Computed values

compound; symmetry; theory; remark; result; measured
jeppeite (K2Ti6O13); C2/m; DFT-HSE06; -; calculated band gap 4.5 eV; band gap = 3.5 eV (powder)
LaMg4Pt2; P42/mnm; DFT-r2SCAN; -; "electric field gradient V_zz at La 3.63 ×10²¹ V/m²; modulus of the lanthanum nuclear quadrupole coupling e²Qq/h 18.1 MHz; highest pure quadrupole resonance frequency of lanthanum 3.83 MHz; electric field gradient V_zz at Mg 1.81 ×10²¹ V/m²; quadrupole asymmetry parameter for magnesium 0.45"; -
Al3P2Bi; P-4m2; DFT-PBEsol; without LO-TO splitting; highest phonon wavenumber at q = 0 (without LO–TO splitting) 415 cm^-1; -
AlBa2NdO5; P21, no. 4; DFT-r2SCAN; -; stiffness coefficient c46 -6.9 GPa; -
Br2ClF6K3; C2/m, no. 12; DFT-r2SCAN; -; "maximum zone-centre phonon frequency ω_max of the modelled cell 462.2 cm^-1; mixing energy relative to KClF2 and KBrF2 in the C2/m structure 1.235 meV/atom"; -
SiTeSeS glass (atomic ratio Si:Te:Se:S = 18:15:39:28); -; r²SCAN+rVV10; a learned potential made the glass; "volumetric mass density 3.526 g/cm³; modulus of elasticity in tension 13.341 GPa; mean coordination number (MCN) 2.390; mean bond length 2.312 Å; formation energy per atom -0.247 eV/atom"; -
FeCd2Ag; P4/mmm; DFT (LDA); -; calculated band gap 0.0 eV; -
Sr6Au5Sn; Immm; DFT-r2SCAN; -; "real part of the dielectric function at 633 nm -7.1; ε_2 at 633 nm 6.1"; -